Computed values

Formula & Case & Method & Result \\
\hline
MgCu2-type ScNi$_{2}$ & (100) surface plane, terminated by 2 Ni, with Sc beneath & r2SCAN & work function 4.26 eV \\
rhombohedral ScCuO$_{2}$ & +4.5% biaxial strain in the (0001) plane, other dimensions held & r2SCAN-L & energy relative to the unstrained cell 39.71 meV/atom; mean in-plane stress, positive in tension 10.76 GPa \\